Computed values

La₄GeAsI₂ in #10 | r²SCAN+rVV10 | unit cell volume: 260.7 Å³ | number of formula units Z: 1 | volume per atom: 32.59 Å³